compound  symmetry  method  visible light transmittance of a 10 nm film [%]  width of the hyperbolic region [eV]  average interband contribution to Im(ε) in the 800–2500 nm range
SrAg3Cd2  P6/mmm  r²SCAN  48  0.00  33